DFT (r2SCAN) gives InGaS2Se in Cm (+0.75% (001) biaxial strain) a lowest optical phonon at the zone centre (negative if imaginary) of 37.89 cm⁻¹.

hybrid DFT (HSE06) gives the V_Ga defect in ZnGa2O4 in Imma (Wyck. 4e, frac. coords [0, 0.25, 0.63]) (remark: further charges may be stable) a transition level above valence band (+3/+1) of 0.80 eV, a transition level below conduction band (+3/+1) of 2.56 eV, a transition level above valence band (+1/0) of 1.23 eV, a transition level below conduction band (+1/0) of 2.13 eV, a transition level above valence band (0/-2) of 1.45 eV and a transition level below conduction band (0/-2) of 1.91 eV.

r²SCAN+U gives FeGaTeO6 in P-31c (at 600 K) a lattice thermal conductivity within one 100 nm grain (a) of 3.7 W/(m K), a lattice thermal conductivity within one 100 nm grain (b) of 3.7 W/(m K) and a lattice thermal conductivity within one 100 nm grain (c) of 3.4 W/(m K).

hybrid DFT (HSE06) predicts that CsRbCu4F12 in Pmn2_1 has a theoretical least direct gap of 0.91 eV.

DFT (r2SCAN) predicts that V2RhIr5 in Amm2 has a permittivity at 633 nm (ε1) of 15 and a permittivity at 633 nm (ε2) of 55.

rVV10 predicts that C14H12N2S4 in P-1 (at p = 8 GPa) has a lowest optical phonon at the zone centre (negative if imaginary) of 77.81 cm⁻¹.

r²SCAN+rVV10 predicts that LiSr2CeTe4 in P2/m has a sizes of spin moments (with spin-orbit coupling, Ce) of 1.03 μB.

r²SCAN with spin–orbit coupling gives electrons in the conduction band of Hf2Ni2GaSb in I-42d (remark: The undoped crystal's own electrons and holes change the coefficient by 10 μV/K or more up to 10¹⁸ per cm³ at 600 K and up to 10¹⁹ at 900 K, and the second set's often at heavier doping and lower temperature too. Those values hang on the gap, and on giving electrons and holes the same relaxation time. HSE06 gives these bands a gap of 0.50 eV) a Seebeck coefficient at 900 K (doping 1e+18 per cm³) of -158 μV/K, a Seebeck coefficient at 900 K (doping 1e+19 per cm³) of -271 μV/K, a Seebeck coefficient at 900 K (doping 1e+20 per cm³) of -298 μV/K and a Seebeck coefficient at 900 K (doping 1e+21 per cm³) of -130 μV/K.

DFT (r2SCAN) predicts that Cu2ZnSnS4 in P-42c (at a temperature of 300 K) has a lattice thermal conductivity within one 100 nm grain (a) of 3.7 W/(m K), a lattice thermal conductivity within one 100 nm grain (b) of 3.7 W/(m K) and a lattice thermal conductivity within one 100 nm grain (c) of 3.8 W/(m K).

hybrid DFT (HSE06) predicts that the (100) face of HfMoGe in Pnma (13.9 Å thick film) has a density of states within about 0.2 eV of the Fermi level of 0.396 states/eV per atom.

r²SCAN+rVV10 predicts that Sr6In2NF in Fm-3m has a mean Bader basin volume (Sr) of 22.1 Å³, a mean Bader basin volume (In) of 61.5 Å³, a mean Bader basin volume (N) of 19.6 Å³ and a mean Bader basin volume (F) of 15.9 Å³.

DFT (r2SCAN) gives Hf2WMn3 in R-3m a colour CIELAB (L*) of 80, a colour CIELAB (a*) of -1, a colour CIELAB (b*) of -1 and a colour CIELAB (C*) of 1.

HSE06 with spin–orbit coupling predicts that Ca2MgSbN in P4/mmm has a undoped conductivity over relaxation time (300 K) of 0.54 ×10¹⁸ per Ω m s, a undoped conductivity over relaxation time (600 K) of 2.0 ×10¹⁸ per Ω m s and a undoped conductivity over relaxation time (900 K) of 3.7 ×10¹⁸ per Ω m s.

r²SCAN+DMFT at 600 K with no U on the anions gives NiO2 in P42/mnm (double counting: following, bands: r2scan, kelvin: 600) a magnetic ions' share of the states at the poorer edge of the gap by DMFT, taken as 0 if there is no gap or a wide band sets it of 0.00 %.

r²SCAN+rVV10 predicts that Al4Ge3SiSe4 in Pm (remark: the crystal is unstable) has an energy to give off solid Se of 1.73 eV per Se atom.

r²SCAN+rVV10 gives Ga2O2(SeO3) in Pbcm a formation energy of -1.6 eV/atom.